{"formula": "Ni4MnY", "sg": "Cmmm, orthorhombic", "xc": "DFT-r2SCAN", "volume [Å³/atom]": 14}
{"formula": "Al2SeS", "case": "nanosheet, two monolayers in the same orientation, selenium above sulfur", "xc": "PBE+D3(BJ)", "remark": "doubtful", "ionization potential [eV]": 5.9}
{"formula": "Be3Na2KSb3", "sg": "P3m1, trigonal", "xc": "HSEsol", "formation energy [eV/atom]": -0.3}
{"formula": "HfK2S2F2", "sg": "C2/c, monoclinic", "xc": "r2SCAN+rVV10", "volume [Å³/atom]": 22}